Computed values

Crystal & Space group & Method & Remark & Result \\
\hline
SbAsOSeS & P21 & r2SCAN+D4 & - & unit cell volume (20 atoms) 488.0 Å³ \\
ScTa8 & I4/mmm & PET-OMAD-S (machine-learned potential) & - & unit cell volume 324.4 Å³; number of atoms in the cell 18; volume per atom 18.02 Å³ \\
Ni3Au2AgBi2 & Amm2 & PET-OMat-S (machine-learned potential) & - & cell volume 294.2 Å³; number of atoms in the cell 16 \\
CoMnIrSi & F4̄3m, #216 & MACE-MPA-0 (machine-learned potential) & - & unit cell volume (16 atoms) 199.9 Å³ \\
Zn₂AuNi₃ & P4/mmm, #123 & SevenNet-0 (machine-learned potential) & doubtful: it relaxed to a cell whose proportions differ from the given one's by over 8% & volume of the unit cell 76.23 Å³; number of formula units Z 1; volume per atom 12.71 Å³ \\
YScNi2Al4 & Amm2 & r2SCAN & - & unit-cell volume 267.6 Å³; number of formula units Z 2 \\
Al₆CuAgNi₂ & P3m1, #156 & MACE-MPA-0 (machine-learned potential) & - & cell volume V 150.1 Å³; number of atoms in the cell 10; volume per atom 15.01 Å³ \\
Co₂YSi₂ & I4/mmm, #139 & r2SCAN & - & volume of the unit cell (10 atoms) 144.3 Å³; volume per atom 14.43 Å³ \\
Ni₆VGe & P4/mmm, #123 & r2SCAN & - & volume of the unit cell 87.60 Å³; number of atoms in the cell 8 \\
HfFeRbTe₃ & P1̄, #2 & r2SCAN+rVV10 & - & unit cell volume 746.4 Å³; number of formula units Z 4; volume per atom 31.10 Å³ \\
bismuth telluride iodide & P3m1, #156 & r2SCAN+D3(BJ) & - & unit cell volume (Z = 1) 115.8 Å³ \\
Al2ClF5 & Cmcm & r2SCAN+rVV10 & - & unit cell volume 507.2 Å³; number of formula units Z 4 \\
AgScSe₂ & R3̄m, #166 & LAK & - & unit cell volume (hexagonal axes) 280.6 Å³; number of formula units Z 3; volume per atom 23.38 Å³ \\
sodium trititanate & P2₁/m, #11 & rVV10 & - & cell volume (Z = 2) 297.6 Å³; volume per atom 12.40 Å³ \\
HfV4W & F-43m & HSE03 & - & unit-cell volume 356.7 Å³; number of formula units Z 4 \\
Ca₂SbO₆H₃ & P6₃cm, #185 & r2SCAN & - & unit cell volume 285.1 Å³; number of atoms in the cell 24 \\
Al₅N₂P₂Bi & I4̄m2, #119 & r2SCAN & - & unit-cell volume (Z = 2) 347.1 Å³ \\
Ca2IrZnO6 & R3 & PBEsol & - & cell volume V (hexagonal axes) 350.7 Å³; number of atoms in the cell 30; volume per atom 11.69 Å³ \\
Ce3HfO7 & Cmcm & r2SCAN+U & - & cell volume 642.8 Å³; number of formula units Z 4; volume per atom 14.61 Å³ \\
BiNaGeCl₆ & P4₂nm, #102 & r2SCAN+rVV10 & - & unit cell volume (Z = 2) 494.1 Å³ \\
CaAgTeCl & R-3m & rev-vdW-DF2 & - & unit cell volume (hexagonal axes, Z = 6) 630.5 Å³; volume per atom 26.27 Å³ \\
BaCoF4 & I41/a & PBE+U & - & cell volume V 417.6 Å³; number of atoms in the cell 24 \\
LiBSiS₄ & I4̄, #82 & SevenNet-l3i5 (machine-learned potential) & - & volume of the conventional unit cell (Z = 2) 260.2 Å³ \\
SrCu6As4 & I4/mmm & optB86b-vdW & - & unit cell volume 369.8 Å³; number of atoms in the cell 22; volume per atom 16.81 Å³ \\
W₃MoC₄ & Cm, #8 & HSE06 & - & volume of the conventional unit cell (16 atoms) 177.7 Å³ \\
omega-phase titanium & - & PET-OMat-S (machine-learned potential) & - & volume of the unit cell (3 atoms) 51.43 Å³ \\
Zn₃HgPb₂O₆ & P3m1, #156 & PBEsol+D3(BJ) & - & volume of the conventional unit cell 180.0 Å³; number of formula units Z 1; volume per atom 15.00 Å³ \\
selenium(IV) oxide & Aea2, #41 & r2SCAN+rVV10 & - & unit-cell volume 187.4 Å³; number of formula units Z 4 \\
Al₂Tc₃MoB₄ & Amm2, #38 & HSE06 & - & cell volume 209.4 Å³; number of formula units Z 2 \\
ScY₃O₆ & R3, #146 & PET-OMAD-S (machine-learned potential) & - & unit cell volume (hexagonal axes, 30 atoms) 405.0 Å³; volume per atom 13.50 Å³ \\
Co₂Sc & Fd3̄m, #227 & revPBE+D3 & - & cell volume (Z = 8) 311.8 Å³ \\
Zr₃CaAs₄ & Pm3̄m, #221 & r2SCAN & - & unit cell volume 169.9 Å³; number of formula units Z 1 \\